DFT results

Compound, Space group, Functional, Specific heat at constant volume at 298 K [J/g·K]
monoclinic K2Cu2GeS4, P2/c, r2SCAN, 0.514
tetragonal Cs3MnCl5, I4/mcm, r2SCAN+U+rVV10, 0.344
BaPtF, R-3m, r2SCAN, 0.204
monoclinic Gd2SiO5, C2/c, r2SCAN, 0.347
orthorhombic SrCu2O3, Cmmm, r2SCAN, 0.474
rhombohedral SrMgTe2, R-3m, r2SCAN+rVV10, 0.264
PbLa3VO8, Cmcm, r2SCAN, 0.329
rhombohedral MgZr(BO3)2, R-3, r2SCAN, 0.667